Calculated properties

CrB-type YSi [#63] was studied in r²SCAN, where its interband ε2 (0.5 eV) equals 11, its interband ε2 (0.75 eV) equals 23, its interband ε2 (1 eV) equals 18, its interband ε2 (1.25 eV) equals 13, its interband ε2 (1.5 eV) equals 12 and its interband ε2 (2 eV) equals 15.

Within r2SCAN+rVV10, hexagonal La$_{2}$BiAs [#194] is found to have an interband ε2 (0.5 eV) of 9.2, an interband ε2 (0.75 eV) of 9.2, an interband ε2 (1 eV) of 8.0, an interband ε2 (1.25 eV) of 8.4, an interband ε2 (1.5 eV) of 9.4 and an interband ε2 (2 eV) of 8.7.

hexagonal PtIn$_{3}$Ga$_{3}$Ge$_{2}$ [#189] was studied in r²SCAN, where its interband ε2 (3 eV) equals 13 and its interband ε2 (5 eV) equals 4.4.

Within r²SCAN, tetragonal Ta$_{3}$WRu$_{2}$ [#123] is found to have an interband ε2 (0.5 eV) of 62, an interband ε2 (0.75 eV) of 41, an interband ε2 (1 eV) of 35, an interband ε2 (1.25 eV) of 32, an interband ε2 (1.5 eV) of 31 and an interband ε2 (2 eV) of 36.

tetragonal Ta$_{2}$VW$_{3}$ [#123] was studied in r²SCAN, where its interband ε2 (3 eV) equals 19 and its interband ε2 (5 eV) equals 23.

Ir5Ga [Cmmm] was studied in r²SCAN, where its interband ε2 (3 eV) equals 21 and its interband ε2 (5 eV) equals 9.1.

Hf2Cu3Ga [Fmmm] was studied in r²SCAN, where its interband ε2 (3 eV) equals 10 and its interband ε2 (5 eV) equals 9.6.

hexagonal Sc$_{3}$IrGa$_{3}$Ge$_{2}$ [#189] was studied in r²SCAN, where its interband ε2 (3 eV) equals 22 and its interband ε2 (5 eV) equals 9.9.

Within r²SCAN, monoclinic Mg$_{3}$AuGa$_{3}$ [#12] is found to have an interband ε2 (3 eV) of 17 and an interband ε2 (5 eV) of 3.4.

rhombohedral BaCa$_{2}$Pt$_{9}$ [#166] was studied in r²SCAN, where its interband ε2 (0.5 eV) equals 59, its interband ε2 (0.75 eV) equals 54, its interband ε2 (1 eV) equals 45, its interband ε2 (1.25 eV) equals 42, its interband ε2 (1.5 eV) equals 33 and its interband ε2 (2 eV) equals 26.

Within r²SCAN, tetragonal Mg$_{2}$PdSi$_{2}$ [#127] is found to have an interband ε2 (0.5 eV) of 10, an interband ε2 (0.75 eV) of 5.2, an interband ε2 (1 eV) of 4.6, an interband ε2 (1.25 eV) of 6.5, an interband ε2 (1.5 eV) of 9.3 and an interband ε2 (2 eV) of 22.

Within r²SCAN, Pt3Tl2 [P63/mmc] is found to have an interband ε2 (0.5 eV) of 64, an interband ε2 (0.75 eV) of 72, an interband ε2 (1 eV) of 40, an interband ε2 (1.25 eV) of 33, an interband ε2 (1.5 eV) of 29 and an interband ε2 (2 eV) of 37.

Sc3RhAl3Ge2 [P-62m] was studied in r²SCAN, where its interband ε2 (0.5 eV) equals 16, its interband ε2 (0.75 eV) equals 7.0, its interband ε2 (1 eV) equals 17, its interband ε2 (1.25 eV) equals 22, its interband ε2 (1.5 eV) equals 21 and its interband ε2 (2 eV) equals 20.

Within r²SCAN, tetragonal Nb$_{5}$Sb$_{4}$ [#87] is found to have an interband ε2 (0.5 eV) of 50, an interband ε2 (0.75 eV) of 39, an interband ε2 (1 eV) of 36, an interband ε2 (1.25 eV) of 30, an interband ε2 (1.5 eV) of 25 and an interband ε2 (2 eV) of 18.

Within r²SCAN, Zr5CuGe3 [P63/mcm] is found to have an interband ε2 (3 eV) of 14 and an interband ε2 (5 eV) of 14.

orthorhombic Ta$_{2}$RhPt [#65] was studied in r²SCAN, where its interband ε2 (3 eV) equals 16 and its interband ε2 (5 eV) equals 13.

Within r²SCAN, tetragonal LaCu$_{2}$ZnAl [#119] is found to have an interband ε2 (0.5 eV) of 96, an interband ε2 (0.75 eV) of 64, an interband ε2 (1 eV) of 38, an interband ε2 (1.25 eV) of 22, an interband ε2 (1.5 eV) of 15 and an interband ε2 (2 eV) of 15.

hexagonal CaAlGe [#187] was studied in r²SCAN, where its interband ε2 (0.5 eV) equals 0.00, its interband ε2 (0.75 eV) equals 0.01, its interband ε2 (1 eV) equals 6.8, its interband ε2 (1.25 eV) equals 21, its interband ε2 (1.5 eV) equals 9.3 and its interband ε2 (2 eV) equals 7.2.

Within r²SCAN, tetragonal CeIr$_{2}$Si [#141] is found to have an interband ε2 (3 eV) of 17 and an interband ε2 (5 eV) of 8.1.

monoclinic MgIn$_{2}$Sn$_{6}$ [#12] was studied in r²SCAN, where its interband ε2 (0.5 eV) equals 11, its interband ε2 (0.75 eV) equals 15, its interband ε2 (1 eV) equals 18, its interband ε2 (1.25 eV) equals 21, its interband ε2 (1.5 eV) equals 19 and its interband ε2 (2 eV) equals 17.

Within r²SCAN, tetragonal Mg$_{3}$Ag$_{4}$Al [#139] is found to have an interband ε2 (0.5 eV) of 75, an interband ε2 (0.75 eV) of 31, an interband ε2 (1 eV) of 16, an interband ε2 (1.25 eV) of 11, an interband ε2 (1.5 eV) of 8.2 and an interband ε2 (2 eV) of 25.

CaRuSn4 [I4/mcm] was studied in r²SCAN, where its interband ε2 (0.5 eV) equals 51, its interband ε2 (0.75 eV) equals 31, its interband ε2 (1 eV) equals 29, its interband ε2 (1.25 eV) equals 21, its interband ε2 (1.5 eV) equals 19 and its interband ε2 (2 eV) equals 20.

Within r²SCAN, trigonal Zr$_{2}$CoCuGe$_{2}$ [#156] is found to have an interband ε2 (3 eV) of 16 and an interband ε2 (5 eV) of 12.

orthorhombic YScPdAu [#38] was studied in r²SCAN, where its interband ε2 (3 eV) equals 7.5 and its interband ε2 (5 eV) equals 6.3.